Calculated properties

| compound | symmetry | case | method | remark | result |
|---|---|---|---|---|---|
| OsSbSe | P21/c | substitutional bromine impurity at the selenium site (Br_Se) | DD-RSH-CAM | - | ε(1+/0) − Ev 0.90 eV; Ec − ε(1+/0) 0.72 eV; ε(0/1-) − Ev 1.06 eV; Ec − ε(0/1-) 0.57 eV |
| NiPt2Co3 | P3m1 | fixed Ru3Pt2Ni cell | HSE06 | - | electronic DOS in a window of about ±0.2 eV centered on the Fermi energy 0.320 states/eV per atom; spin polarization P close to the Fermi level -15.64 %; maximum atom-resolved spin moment 2.302 μ_B |
| LaZnSbO | R-3m | - | r2SCAN | - | E_hull 79 meV/atom; cohesive energy 4.56 eV/atom; theoretical density 6.42 g/cm³; formation energy with SOC -1.867 eV/atom |
| CH6BeCl3P | Pc | - | r2SCAN+rVV10 shifted to the HSE06 gap | - | E_onset (direct absorption, α = 1/μm) 6.87 eV; calculated absorption threshold measured from the band-gap energy 0.16 eV; E_onset (direct absorption, α = 10/μm) 7.15 eV; direct absorption coefficient at 589 nm 0.00 per μm; ideal solar cell efficiency for a 0.5 μm thick absorber with direct absorption only 0.0 % |
| SrBa2O3 | Fddd | - | r2SCAN | - | EFG Vzz (Sr) 1.54 ×10²¹ V/m²; Sr quadrupolar asymmetry parameter ηQ 0.10; modulus of the strontium nuclear quadrupole coupling e²Qq/h 11.4 MHz; max. NQR freq. (Sr) 1.89 MHz |
| CaCuC2O6 | P-1 | - | r2SCAN+U | - | mean net atomic charge of Ca from Bader analysis 1.67 e; mean net atomic charge of Cu from Bader analysis 1.33 e; mean net atomic charge of C from Bader analysis 2.37 e; mean net atomic charge of O from Bader analysis -1.29 e |
| RhAuSe4 | C2/m | - | r2SCAN | - | resistivity–mean free path product along the worst axis 382 ×10⁻¹⁶ Ω m² |
| Fe2P-type Pt2Ge | - | - | HSE06 | - | electronic DOS in a window of about ±0.2 eV centered on the Fermi energy 0.185 states/eV per atom; VRH shear modulus G 45.15 GPa; Young's modulus E in the Hill approximation 126.4 GPa; elastic stiffness coefficient c11 259.2 GPa; elastic stiffness coefficient c12 204.7 GPa; elastic stiffness coefficient c13 185.0 GPa |
| CdCa2SrBr8 | P2/m | - | r2SCAN+rVV10 shifted to the HSE06 gap | - | principal index of refraction at λ = 589 nm with vibration direction 28° from c 1.85; refractive index at 589 nm in a direction 29° from the a axis 1.85; nb(589 nm) 1.87 |
| CrSbF4 | Pmn21 | - | r2SCAN+U shifted to the HSE06 gap | - | refractive index along the a axis at 589 nm 1.92; nb(589 nm) 3.50; refractive index n in the crystallographic c direction at λ = 589 nm 3.46 |
| Zr6O11 | Pmm2 | - | r2SCAN with spin–orbit coupling | The undoped crystal's own electrons and holes change the coefficient by 10 μV/K or more up to 10¹⁸ per cm³ at 600 K and up to 10¹⁹ at 900 K, and the second set's often at heavier doping and lower temperature too. Those values hang on the gap, and on giving electrons and holes the same relaxation time. r2SCAN usually makes a gap too narrow. HSE06 gives these bands a gap of 1.15 eV | intrinsic a-axis conductivity per unit relaxation time (σa/τ) at T = 600 K 0.019 ×10¹⁸ per Ω m s; intrinsic a-axis conductivity per unit relaxation time (σa/τ) at T = 900 K 0.24 ×10¹⁸ per Ω m s; intrinsic b-axis conductivity normalised by the relaxation time τ at 600 K 0.011 ×10¹⁸ per Ω m s; intrinsic b-axis conductivity normalised by the relaxation time τ at 900 K 0.15 ×10¹⁸ per Ω m s; undoped conductivity σ along lattice vector c divided by scattering time τ at 600 K 3.1e-06 ×10¹⁸ per Ω m s; undoped conductivity σ along lattice vector c divided by scattering time τ at 900 K 4.4e-05 ×10¹⁸ per Ω m s |
| PtPd3S4 | P42/m | electrons in the conduction band | r2SCAN with spin–orbit coupling | The undoped crystal's own electrons and holes change the coefficient by 10 μV/K or more up to 10¹⁹ per cm³ at 300 K, up to 10²⁰ at 600 K and up to 10²⁰ at 900 K, and the second set's often at heavier doping and lower temperature too. Those values hang on the gap, and on giving electrons and holes the same relaxation time. r2SCAN usually makes a gap too narrow. HSE06 gives these bands a gap of 0.76 eV | maximum power factor divided by relaxation time at 300 K 7.3 ×10¹⁰ W/(m K² s); maximum power factor divided by relaxation time at 600 K 22 ×10¹⁰ W/(m K² s); maximum power factor divided by relaxation time at 900 K 37 ×10¹⁰ W/(m K² s) |
| NiLa3C4 | C2/m | - | r2SCAN | - | compression modulus 91 GPa |
| HgCd2O3 | R-3m | (11-20) slab, 3.4-Å-thick slab | HSE06 | - | surface energy 0.42 J/m2 |
| ruthenium tetracarbonyl | Ibam | valence-band holes | r2SCAN with spin–orbit coupling | - | maximum power factor divided by relaxation time at 300 K 12 ×10¹⁰ W/(m K² s); maximum power factor divided by relaxation time at 600 K 21 ×10¹⁰ W/(m K² s); maximum power factor divided by relaxation time at 900 K 28 ×10¹⁰ W/(m K² s) |
| Al6WNb | P4/mmm | - | r2SCAN | - | formation energy from the elements -0.31 eV/atom |